First-principles data

formula & space group & method & remark & result \\
\hline
Al2SiO4(OH)2 & Pnma & HSE06+D3 & - & unit cell volume 349.4 Å³; number of formula units Z 4 \\
ScTiO3 & R-3c & SevenNet-l3i5 (machine-learned potential) & - & unit cell volume (hexagonal axes) 333.0 Å³; number of formula units Z 6 \\
Fe$_{3}$IrPd$_{2}$ & Cmmm & r2SCAN & - & unit cell volume 163.6 Å³; number of atoms in the cell 12 \\
Hf$_{2}$ZrMoO$_{8}$ & P2 & PET-OMat-S (machine-learned potential) & - & unit cell volume 169.3 Å³; number of atoms in the cell 12 \\
MgZnGe$_{2}$P$_{4}$ & I$\bar{4}$ & r²SCANh & - & unit cell volume 334.2 Å³; number of atoms in the cell 16; volume per atom 20.89 Å³ \\
chalcopyrite BeSiN$_{2}$ & - & r2SCAN & - & unit cell volume (16 atoms) 133.4 Å³; volume per atom 8.338 Å³ \\
AcOF & R$\bar{3}$m & r2SCAN & - & unit cell volume (hexagonal axes, Z = 6) 319.7 Å³; volume per atom 17.76 Å³ \\
rutile MgF2 & P42/mnm & BEEF-vdW & - & unit cell volume 69.84 Å³; number of atoms in the cell 6; volume per atom 11.64 Å³ \\
Mg$_{2}$SSe & R$\bar{3}$m & MACE-MPA-0 (machine-learned potential) & - & unit cell volume (hexagonal axes) 230.9 Å³; number of atoms in the cell 12 \\
La2InTe & P2/m & MACE-MPA-0 (machine-learned potential) & doubtful & unit cell volume 141.2 Å³; number of formula units Z 1 \\
FeB-type YNi & Pnma & optB86b-vdW & - & unit cell volume (8 atoms) 157.6 Å³ \\
Na2TiF6 & P-31m & SevenNet-0 (machine-learned potential) & - & unit cell volume (9 atoms) 121.2 Å³; volume per atom 13.47 Å³ \\
KZnSO4F & C2/c & PBEsol & - & unit cell volume (Z = 4) 417.4 Å³ \\
CdSnSTe & P1 & PBEsol & - & unit cell volume (Z = 4) 400.8 Å³ \\
Ga$_{5}$Al$_{3}$Se$_{5}$S$_{3}$ & P3m1 & rev-vdW-DF2 & - & unit cell volume 380.1 Å³; number of atoms in the cell 16 \\
AlTaO4 & Cmc21 & SevenNet-l3i5 (machine-learned potential) & - & unit cell volume 293.5 Å³; number of atoms in the cell 24; volume per atom 12.23 Å³ \\